Calculated properties

At the r2SCAN+U level, Cu8Fe2O21P4 (C2, no. 5) shows a distance between the nearest phosphorus and oxygen atoms of 1.52 Å, a distance between the nearest copper and oxygen atoms of 1.90 Å and a distance between the nearest iron and oxygen atoms of 1.97 Å. At the r2SCAN + SOC level, holes in InSb2S4F (C2/m) shows a max. power factor/τ (T = 300 K) of 8.2 ×10¹⁰ W/(m K² s), a max. power factor/τ (T = 600 K) of 16 ×10¹⁰ W/(m K² s) and a max. power factor/τ (T = 900 K) of 26 ×10¹⁰ W/(m K² s). According to r2SCAN+rVV10, Au3LaNi2Sb4 (R-3m, no. 166) has a mean atomic volume of 22.9 Å^3/atom. According to r²SCAN, CrNiPt2 (P4/mmm, no. 123) has a μ_0M_s of 0.83 T and a spin polarization of the density of states at the Fermi level of 23 %. According to HSE06 + SOC, negative charge carriers (e⁻) in Bi2O5S (P1, no. 1) has a thermopower S with 1e+18 carriers/cm³ at room temperature of -465 μV K⁻¹, a thermopower S with 1e+19 carriers/cm³ at room temperature of -270 μV K⁻¹, a thermopower S with 1e+20 carriers/cm³ at room temperature of -108 μV K⁻¹ and a thermopower S with 1e+21 carriers/cm³ at room temperature of -34 μV K⁻¹. According to r²SCAN, CaZrN2 (R-3m) (at 600 K) has a lattice contribution to the thermal conductivity along a within one grain of size 100 nm of 5.7 W/(m·K), an intragrain lattice thermal conductivity along b for a grain size of 100 nm of 5.7 W/(m·K) and a κ_L along c in a single 100 nm grain of 3.2 W/(m·K). According to r2SCAN+rVV10, Ca3Cl3P perovskite has an electron effective mass of 0.54 m_0. According to HSE06, DyNi2Ge2 (I4/mmm) has a calculated band gap of 0.00 eV. According to r²SCAN, MoP2V (Pmc2_1, no. 26) has a distance between the nearest vanadium and phosphorus atoms of 2.37 Å and a distance between the nearest molybdenum and phosphorus atoms of 2.41 Å. According to r2SCAN+rVV10, CuSbSe3Sr (P2_1/m, no. 11) (remark: without LO-TO splitting) has a highest-frequency Γ mode without LO–TO splitting of 188 1/cm. According to r²SCAN, Ba2GaNbO6 (Fm-3m, no. 225) has an E_hull of 0.0 meV per atom, a cohesive energy (E_coh) of 5.98 eV per atom and a D_calc of 6.76 g/cm3. According to HSE06, B2BaC8 (Cc, no. 9) has an E_f of -0.17 eV per atom. At the MACE-MPA-0 (machine-learned potential) level, AlGaMn2N (P4/mmm, no. 123) shows an E_f of -0.36 eV per atom. At the r²SCAN level, VMoIrSi (F-43m) shows a mean net atomic charge of V from Bader analysis of 1.13 e, a mean net atomic charge of Mo from Bader analysis of 0.04 e, a mean net atomic charge of Ir from Bader analysis of -1.49 e and a mean net atomic charge of Si from Bader analysis of 0.31 e. According to r2SCAN+U, O8P2Rb3V (P-3m1, no. 164) has an E_hull of 0.0 meV per atom and a D_calc of 4.03 g/cm3. At the PBEsol level, Cl6Cs2InLi (Fm-3m, no. 225) shows a lowest zone-centre optic mode frequency (negative when imaginary) of 51.08 1/cm.